Task: estimate the PET-OMat-S (machine-learned potential) result for NiZnTe (space group No. 216).
Answer: lowest zone-centre optic mode frequency (negative when imaginary) 126.1 cm^-1

Task: estimate the DFT (r2SCAN) result for Ca3ZnO4 (space group No. 65) (-1.6% axial strain in the [001] direction).
Answer: lowest zone-centre optic mode frequency (negative when imaginary) -66.40 cm^-1, orientationally averaged electronic relative permittivity ε_r,∞ 3.863 and direction-averaged n(0) 1.965

Q: What does PET-OMat-S (machine-learned potential) give for ordered In0.75Al0.25Sb (space group No. 121)?
A: The lowest zone-centre optic mode frequency (negative when imaginary) is 40.27 cm^-1, the lattice thermal conductivity at 300 K, averaged over x, y and z is 9.372 W/m-K, the κ_ph(300 K) perpendicular to the c axis is 9.550 W/m-K, the c-axis lattice thermal conductivity at 300 K is 9.016 W/m-K and the average lattice thermal conductivity of the isotopically pure crystal at 300 K is 9.413 W/m-K.

Task: estimate the DFT (PBEsol) result for CsLuScF7 (space group No. 38).
Answer: lowest zone-centre optic mode frequency (negative when imaginary) 55.37 cm^-1, orientationally averaged electronic relative permittivity ε_r,∞ 2.487 and direction-averaged n(0) 1.577

Q: What does DFT (PBEsol) give for Cd2Hg2SeTe3 (space group No. 160)?
A: The lowest zone-centre optic mode frequency (negative when imaginary) is 18.98 cm^-1, the lattice thermal conductivity at 300 K, averaged over x, y and z is 1.584 W/m-K, the κ_ph(300 K) perpendicular to the c axis is 1.827 W/m-K and the average lattice thermal conductivity of the isotopically pure crystal at 300 K is 1.593 W/m-K.

Task: estimate the SevenNet-0+D3(BJ) (machine-learned potential) result for MgAl2GeO6 (space group R3).
Answer: lowest zone-centre optic mode frequency (negative when imaginary) 233.5 cm^-1

Task: estimate the DFT (PBEsol) result for ordered Si0.5Ge0.5 (space group No. 38).
Answer: lowest zone-centre optic mode frequency (negative when imaginary) 64.55 cm^-1

Task: estimate the DFT (PBEsol) result for In2Ga3P2As3 (space group No. 44) ((001)-plane biaxial strain: -1%).
Answer: lowest zone-centre optic mode frequency (negative when imaginary) 47.16 cm^-1

Task: estimate the DFT (r2SCAN) result for Cu3VSe3Te (space group No. 160).
Answer: lowest zone-centre optic mode frequency (negative when imaginary) 71.15 cm^-1

Q: What does PET-OMAD-S (machine-learned potential) give for CaPdAu4 (space group No. 216)?
A: The lowest zone-centre optic mode frequency (negative when imaginary) is 35.39 cm^-1.

Task: estimate the PET-MAD-S 1.6+D3(BJ) (machine-learned potential) result for Y2CBr2 (space group No. 166) (+2.4% shear deformation between [11-20] and [0001]).
Answer: lowest zone-centre optic mode frequency (negative when imaginary) 79.69 cm^-1

Task: estimate the DFT (r2SCAN) result for Si6GeCSn4 (space group C2) (+2.4% biaxial strain in the (001) plane).
Answer: lowest zone-centre optic mode frequency (negative when imaginary) 72.77 cm^-1

Task: estimate the rVV10 result for ScBiSb2Te6 (space group No. 160).
Answer: lowest zone-centre optic mode frequency (negative when imaginary) 18.17 cm^-1

Task: estimate the DFT (PBEsol) result for Tl2Te (space group No. 12) (using the In2Te cell parameters).
Answer: lowest zone-centre optic mode frequency (negative when imaginary) 15.57 cm^-1

Q: What does DFT (r2SCAN) give for K2Li2SnTe4 (space group C222)?
A: The lowest zone-centre optic mode frequency (negative when imaginary) is 34.20 cm^-1, the orientationally averaged electronic relative permittivity ε_r,∞ is 5.067 and the direction-averaged n(0) is 2.251.

Q: What does PET-MAD-S 1.6 (machine-learned potential) give for Ga6AlN7 (space group No. 160)?
A: The lowest zone-centre optic mode frequency (negative when imaginary) is 69.40 cm^-1, the lattice thermal conductivity at 300 K, averaged over x, y and z is 127.9 W/m-K, the κ_ph(300 K) perpendicular to the c axis is 141.6 W/m-K, the c-axis lattice thermal conductivity at 300 K is 100.5 W/m-K and the average lattice thermal conductivity of the isotopically pure crystal at 300 K is 151.1 W/m-K.

Q: What does r²SCAN+rVV10 give for PbCdS2 (space group No. 38)?
A: The lowest zone-centre optic mode frequency (negative when imaginary) is -28.13 cm^-1.

Q: What does PET-OMat-S+D3(BJ) (machine-learned potential) give for Li2CdGeSe2Te2 (space group No. 42) ((010)-plane biaxial strain: +1%)?
A: The lowest zone-centre optic mode frequency (negative when imaginary) is 37.67 cm^-1.

Task: estimate the MACE-MPA-0 (machine-learned potential) result for WTi4C5 (space group P-6m2).
Answer: lowest zone-centre optic mode frequency (negative when imaginary) 45.35 cm^-1

Task: estimate the DFT (PBEsol) result for V4C3O (space group No. 65).
Answer: lowest zone-centre optic mode frequency (negative when imaginary) 181.3 cm^-1, electron-phonon coupling parameter 0.634 and electronic mean free path ℓ at 300 K 3.559 nm

Task: estimate the optB86b-vdW result for Li2SnO3 (space group No. 65).
Answer: lowest zone-centre optic mode frequency (negative when imaginary) 229.7 cm^-1

Q: What does DFT (r2SCAN) give for hcp Al (space group P63/mmc) (+0.8% uniaxial strain along [0001])?
A: The lowest zone-centre optic mode frequency (negative when imaginary) is 158.0 cm^-1.

Task: estimate the HSE06+D3 result for ZrTeHI (space group No. 160).
Answer: lowest zone-centre optic mode frequency (negative when imaginary) 94.34 cm^-1

Q: What does DFT (r2SCAN) give for SnSe2 (space group I-42d) (-3% uniaxial strain along [110])?
A: The lowest zone-centre optic mode frequency (negative when imaginary) is 42.40 cm^-1.